DFT results

formula; symmetry; system; theory; remark; result
Ga2AlVO6; C2/c; at 300 K; r²SCAN+U; -; "size of cubic forces relative to harmonic forces in per cent for classical thermal motion 14; % of heat-carrying phonon scattering from 4ph processes 2; percentage of κ_lat carried by phonon coherences 1"
ordered Cd0.2Hg0.8Se0.6Te0.4; #44; -; GGA-PBEsol; -; lowest Γ-point phonon frequency excluding acoustic modes (imaginary reported as negative) 16.90 1/cm
Ba2TeSe2; #139; H interstitial defect (H_i), in the growth limit that most favours this defect; r²SCAN+rVV10 with HSE06 band edges; -; "E_f(q = +1, EF = E_VBM) 0.78 eV; E_f(q = 0, EF = E_VBM) 1.89 eV; E_f(q = -1, EF = E_VBM) 3.34 eV"
BiTeCl (bismuth tellurochloride); #186; -; HSE06 + SOC; -; "S (undoped, τ ∝ 1/DOS, 600 K) -513 uV/K; S (undoped, τ ∝ 1/DOS, 900 K) -368 uV/K"
Ta2V0.667Ni0.333O6; #136; chemically disordered alloy; r²SCAN+U; -; "mixing enthalpy 0.5 meV per atom; symmetric Margules parameter W 0.021 eV per shared site; spin magnetisation per atom 0.00 Bohr magnetons per atom; density 8.20 g/cm³; (V − V_Vegard)/V_Vegard 0.0 %"
Ge/AlAs1−xPx (x = 0.625) interface, (110) orientation, at the in-plane lattice constant of Ge; -; -; HSE06 + SOC; -; "valence band offset (Ge relative to AlAs0.375P0.625) 1.437 eV; calculated band gap of Ge 0.716 eV; calculated band gap of AlAs0.375P0.625 1.987 eV"
tetragonal Cu2MgTiS4 (copper magnesium titanium sulfide); I-42m, no. 121; praseodymium replacing copper; r²SCAN with HSE06 band edges; further charges may be stable; "zero-phonon energy for hole capture at a centre of charge +1 1.35 eV; relaxation energy for hole capture in charge state +1 0.11 eV; PL peak position for radiative hole capture by the +1 charge state 1.25 eV; free-to-bound emission linewidth at room temperature (hole capture in charge state +1) 0.18 eV"
Ba2Au4SnBi3; P-4m2; -; r²SCAN+rVV10; -; "average Bader volume per Ba atom 28.2 Å^3; average Bader volume per Au atom 27.8 Å^3; average Bader volume per Sn atom 26.2 Å^3; average Bader volume per Bi atom 28.4 Å^3"
La-Ni-Rh compound La3NiRh; #12; -; r²SCAN; -; "ε2^inter(0.5 eV) 69; ε2^inter(0.75 eV) 38; ε2^inter(1 eV) 32; ε2^inter(1.25 eV) 28; ε2^inter(1.5 eV) 24; ε2^inter(2 eV) 19"
barium gadolinium niobate double perovskite; #87; -; B3LYP; -; net magnetic moment μ 0.70 Bohr magnetons per atom
Nb-Sn-Bi compound Nb6SnBi; #200; -; GGA-PBEsol; -; lowest Γ-point phonon frequency excluding acoustic modes (imaginary reported as negative) 85.53 1/cm
ordered Na0.5Li0.5AlTe2; #82; -; PET-OMAD-S+D3(BJ) (machine-learned potential); without LO-TO splitting; maximum zone-center phonon frequency (no LO-TO splitting) 338 1/cm
Tm-Au compound Tm2Au; #62; -; r²SCAN; -; "ε2^inter(0.5 eV) 44; ε2^inter(0.75 eV) 29; ε2^inter(1 eV) 23; ε2^inter(1.25 eV) 26; ε2^inter(1.5 eV) 20; ε2^inter(2 eV) 19"
aluminum iridium oxide (Al4Ir2O9); #165; -; HSE; -; "calculated minimum direct energy gap 3.75 eV; calculated energy gap including spin-orbit interaction 3.74 eV; density 7.59 g/cm³; ΔE vs. competing phases 125 meV per atom"
ordered Hf0.5Ti0.5O2; #88; Hf vacancy (VHf), in the growth limit that most favours this defect; r²SCAN with HSE06 band edges; -; formation energy (EF = Eg/2) 2.79 eV
lanthanum yttrium selenide (LaYSe3); #59; -; r²SCAN+rVV10; has imaginary modes; "largest imaginary phonon frequency -35 1/cm; ω_max 238 1/cm; highest LO phonon frequency at Γ 238 1/cm"
Pt-Ni-In compound Pt3Ni2In; #123; lattice fixed to that of Pt3Ni2Au; GGA-PBEsol; -; "electronic DOS in a window of about ±0.2 eV centered on the Fermi energy 1.086 states/eV per atom; electron spin polarization in an energy window around EF -50.57 %; maximum atom-resolved spin moment 0.642 μB"
rubidium cerium actinium oxide (Rb3CeAc2O6); #12; -; r²SCAN+U; -; "dNN(Ce–O) 2.45 Å; dNN(Ac–O) 2.55 Å; dNN(Rb–O) 2.97 Å"
Pd3P2S8; P-3m1; V on Pd's site; HSE; -; "(+/0) level relative to the valence band maximum 1.27 eV; (+/0) level's depth below the conduction band minimum 1.33 eV"
Al5NiPt2CuCo; #38; -; GGA-PBEsol; -; "mixing enthalpy with respect to Amm2 Co2Pt2NiAl5 and Amm2 Cu2Pt2NiAl5 -5.187 meV per atom; isotropic Poisson ratio (VRH) 0.387; longitudinal sound speed in the polycrystalline material 5.065 km/s; shear sound speed (polycrystalline) 2.175 km/s; Debye temperature ΘD from the average sound velocity 311.3 K"
cubic Au(100)/monoclinic La2SiO5(010) interface, fit 4; -; -; r²SCAN+rVV10; -; "minimum interfacial distance 2.18 Å; interface dipole (ID) 0.883 eV"
NaCr(CO3)2; R-3; -; r²SCAN+U; -; mean local plus induced spin moment per Cr atom 3 μB
Mn2Cm2O7; #227; -; r²SCAN+U; -; "αs (opaque sample) 74 %; visible light transmittance of a 10 nm film 63 %; interband ε2 averaged over 800–2500 nm 4.4"
calcium cerium sulfide (Ca2CeS4); #55; -; r²SCAN; -; "Bader partial charge averaged over Ca sites 1.54 e; Bader partial charge averaged over Ce sites 1.98 e; Bader partial charge averaged over S sites -1.27 e"